DFT results

crystal & space group & functional & remark & magnetic moment [μB per formula unit] \\
\hline
InSnF7 & P-1 & r²SCAN+rVV10 & - & 0.00 \\
H2O2 & P41212 & HSE06 & - & 0.00 \\
strontium vanadium oxide (SrV4O10) & P-1 & r²SCAN+U & the magnetic order is undecided & 2.00 \\
trirutile MgSb2O6 & - & r²SCAN & - & 0.00 \\
Hf-Fe-Cu compound HfFeCu2 & R3m & r²SCAN & the magnetic order is undecided & 1.71 \\
SnGe2O6 & P42/mnm & HSE06 & - & 0.00 \\
H2V2O5 & C2/m & PBEsol+SOC & - & 2.00 \\
SrTeO3 & P213 & PBE & - & 0.00 \\
oxyvanite (V3O5) & - & r²SCAN & - & 5.00 \\
Eu-Zn-Sn compound EuZnSn & Immm & r²SCAN+D3(BJ) & another spin order may be lower & 7.13 \\
rubidium lithium gold iodide (Rb2LiAuI6) & I4/mmm & r²SCAN+rVV10 & - & 0.00 \\
calcium manganese oxide (Ca5Mn2O8) & Immm & r²SCAN+U & - & 0.00 \\
calcium cerium sulfide (CaCe3S4) & Cmmm & r²SCAN & another spin order may be lower & 2.86 \\
lithium hydride (Li5H3) & P-3m1 & rev-vdW-DF2 & - & 0.00 \\
barium lanthanum tin oxide (Ba4LaSn3O12) & Im-3m & r²SCAN & - & 1.0 \\
CsCuTeS3 & P213 & r²SCAN+rVV10 & - & 0.00 \\
CrMo2Se2S4 & R3m & r²SCAN+rVV10 & - & 0.00 \\
nickel telluride (NiTe2) & Pnnm & r²SCAN+rVV10 & - & 0.00 \\
Re2SiB & Cmcm & r²SCAN & - & 0.00 \\
CsCrV2O7 & P2/c & HSE06 & the magnetic order is undecided & 3.00 \\
Y4PtSe3 & Cmcm & optB86b-vdW & - & 0.00 \\
strontium ruthenium oxide (Sr2Ru3O8) & C2/m & r²SCAN & - & 0.00 \\
FeCo6Al5 & P4/mmm & r²SCAN & - & 0.00 \\
B20 PtGa & - & r²SCAN & - & 0.00 \\